Computed values

[r2SCAN] tetragonal Pd4CaSi2 in #136: unscreened plasma energy of free electrons = 4.56 eV, least unscreened plasma energy over polarisations = 4.15 eV, lowest plasmon = 14.41 eV, plasmonic quality −ε1/ε2 at 633 nm = 0.60, sunlight absorbed by an opaque piece = 36 %, daylight through a 10 nm film = 31 %
[r2SCAN] tetragonal In2Ni6N in #123: unscreened plasma energy of free electrons = 2.89 eV, least unscreened plasma energy over polarisations = 2.24 eV, lowest plasmon = 14.57 eV, plasmonic quality −ε1/ε2 at 633 nm = 0.03, sunlight absorbed by an opaque piece = 45 %, daylight through a 10 nm film = 34 %